First-principles data

When CaY2In (space group P4/mmm, #123) is calculated with r2SCAN meta-GGA, the mean Bader charge (Ca) is 1.13 e, the mean Bader charge (Y) is 0.66 e and the mean Bader charge (In) is -2.45 e.
When NiRh6Pt (space group P4/mmm, #123) is calculated with r2SCAN meta-GGA, the mean Bader charge (Ni) is 0.28 e, the mean Bader charge (Rh) is 0.00 e and the mean Bader charge (Pt) is -0.31 e.
When YMgRh2 (space group Fm-3m, #225) is calculated with r2SCAN meta-GGA, the mean Bader charge (Y) is 1.60 e, the mean Bader charge (Mg) is 1.56 e and the mean Bader charge (Rh) is -1.58 e.
When TlCr5S8 (space group C2/m, #12) is calculated with r2SCAN meta-GGA, the mean Bader charge (Tl) is 0.71 e, the mean Bader charge (Cr) is 1.40 e and the mean Bader charge (S) is -0.96 e.
We ran r2SCAN+rVV10 on Y2GaTe (space group Cmcm) and found that its mean Bader charge (Y) is 1.57 e, its mean Bader charge (Ga) is -1.64 e and its mean Bader charge (Te) is -1.50 e.
We ran r2SCAN+rVV10 on C20H18O2 (space group P-1) and found that its mean Bader charge (C) is 0.05 e, its mean Bader charge (H) is 0.08 e and its mean Bader charge (O) is -1.20 e.
We ran r2SCAN+rVV10 on C7H7CuNO6 (space group C2/c, #15) and found that its mean Bader charge (N) is -1.31 e, its mean Bader charge (H) is 0.43 e, its mean Bader charge (Cu) is 1.26 e, its mean Bader charge (C) is 0.64 e and its mean Bader charge (O) is -1.25 e.
We ran r2SCAN+rVV10 on AcBrClF (space group R3m, #160) and found that its mean Bader charge (Ac) is 2.33 e, its mean Bader charge (Br) is -0.72 e, its mean Bader charge (Cl) is -0.76 e and its mean Bader charge (F) is -0.85 e.
When Rh6Cu5Sb (space group Cmmm, #65) is calculated with r2SCAN meta-GGA, the mean Bader charge (Rh) is -0.31 e, the mean Bader charge (Cu) is 0.22 e and the mean Bader charge (Sb) is 0.75 e.
When Cu3Au3Al2 (space group Immm) is calculated with r2SCAN meta-GGA, the mean Bader charge (Cu) is 0.00 e, the mean Bader charge (Au) is -1.26 e and the mean Bader charge (Al) is 1.89 e.
We ran r2SCAN meta-GGA on Na3LiAg4F8 (space group C2/m) and found that its mean Bader charge (Na) is 0.89 e, its mean Bader charge (Li) is 0.93 e, its mean Bader charge (Ag) is 0.72 e and its mean Bader charge (F) is -0.81 e.
We ran r2SCAN meta-GGA on Ti5PdPt4 (space group P4/mmm, #123) and found that its mean Bader charge (Ti) is 1.38 e, its mean Bader charge (Pd) is -1.23 e and its mean Bader charge (Pt) is -1.42 e.